Calculated properties

| crystal | space group | theory | result |
|---|---|---|---|
| Nd2PdPb | P2_1/m | r²SCAN | unit cell volume 226.4 Å³; number of atoms in the cell 8 |
| GaVC2 | R3m | GGA-PBE | unit cell volume (hexagonal axes, 12 atoms) 149.2 Å³ |
| HfWMo2SeTe7 | Pm | rev-vdW-DF2 | volume of the conventional unit cell 307.8 Å³; number of formula units Z 1 |
| A15 Nb3Pt | Pm-3n | GGA-PBEsol | unit cell volume 134.7 Å³; number of formula units Z 2; volume per atom 16.84 Å³ |
| V4WRu | Cmmm | MACE-MPA-0 (machine-learned potential) | unit-cell volume 168.6 Å³; number of formula units Z 2; volume per atom 14.05 Å³ |
| CeNi2O4 | P4/nmm | r²SCAN+U | conventional cell volume 157.1 Å³; number of atoms in the cell 14 |
| Sc2WO6 | P321 | HSE06 | unit cell volume (27 atoms) 314.8 Å³; volume per atom 11.66 Å³ |
| TcPdO4 | P2_1/c | GGA-PBEsol | unit cell volume 130.3 Å³; number of formula units Z 2 |